[r²SCAN] Ir6Ga3Sn2B2 in P-62m: electron occupation of the 5s subshell per tin atom = 1.3, Sn 5s-band center vs. EF (occupied states) = -7.78 eV, electron occupation of the 5p subshell per tin atom = 2.4, Sn 5p-band center vs. EF (occupied states) = -3.71 eV, electron occupation of the 2p subshell per boron atom = 2.5, B 2p-band center vs. EF (occupied states) = -5.26 eV
[PBEsol] TiSi₄TaC₆ in P3m1, Ge_Si (site 1 of 4), on 1 of 16 sublattice sites: electronic DOS in a window of about ±0.4 eV centered on the Fermi energy = 0.177 states/eV per atom
[r2SCAN+rVV10] Bi4(P2Se6)3 in P-1, (-111) surface, ending in 6 Se over Se: occupied surface-state energy relative to the VBM = 0.17 eV, isotropic surface stress f (tensile positive) = 0.1 N/m
[r²SCAN] La₃MgNi₈ in R3m: energy of the highest-frequency phonon mode = 31 meV
[r²SCAN] MgHfTi in P4/nmm: electronic density of states N(EF) with SO coupling = 0.67 per eV per atom, spin-orbit-corrected cohesive energy E_coh = 4.08 eV atom⁻¹
[r2SCAN + spin-orbit coupling] Cd5TeS4 in R3m (remark: The undoped crystal's own electrons and holes change the coefficient by 10 μV/K or more up to 10¹⁹ per cm³ at 300 K, up to 10¹⁹ at 600 K and up to 10²⁰ at 900 K, and the second set's often at heavier doping and lower temperature too. Those values, of which some even have their sign reversed, hang on the gap, and on giving electrons and holes the same relaxation time. r2SCAN can close a real gap. HSE06 gives these bands a gap of 0.31 eV): intrinsic electrical conductivity divided by the relaxation time at 300 K = 0.64 ×10¹⁸ per Ω m s, intrinsic electrical conductivity divided by the relaxation time at 600 K = 1.6 ×10¹⁸ per Ω m s, intrinsic electrical conductivity divided by the relaxation time at 900 K = 2.7 ×10¹⁸ per Ω m s
[r2SCAN+rVV10] C₁₃H₁₉NO₄ in P2₁: linear pressure coefficient of Eg = -78.1 meV/GPa, computed volume deformation potential of the band gap aV = 1.17 eV, computed dE_g^dir/d ln V = 1.12 eV, incompressibility K = 15.0 GPa
[r²SCAN] Re₃B in Cmcm: mean Bader basin volume V_Bader of Re = 14.0 Å³, mean Bader basin volume V_Bader of B = 7.4 Å³